Formula & Space group & Theory & Calculated absorption onset relative to the band gap [eV] & Lowest photon energy with direct absorption coefficient α_dir ≥ 10 μm⁻¹ [eV] & Direct optical absorption coefficient α at λ = 589 nm [per μm] & Theoretical maximum power conversion efficiency of a 0.5 μm thick solar cell from direct absorption [%] \\
\hline
CrBa₂Se₄ & Pnma & r2SCAN+rVV10 shifted to the HSE06 gap & 0.22 & 1.41 & 15 & 28.1 \\
Cd₃Rb₂O₄ & C2/c & r2SCAN shifted to the HSE06 gap & 0.03 & 2.96 & 1.3 & 20.4 \\
PaAg₂Rb₂Te₄ & C2/m & r2SCAN+rVV10 shifted to the HSE06 gap & 0.69 & 2.67 & 1.7 & 17.5 \\
Sc₂UCa₃P₆ & C2/m & r2SCAN shifted to the HSE06 gap & 0.10 & 1.74 & 31 & 29.1 \\